First-principles data

Q: What does r2SCAN give for V3Si on Si(110)?
A: The interface energy E_int is 0.809 J/m2.

Task: estimate the r2SCAN result for the Mo2N/β-Ga2O3 (-201) interface.
Answer: interface energy E_int 1.17 J/m2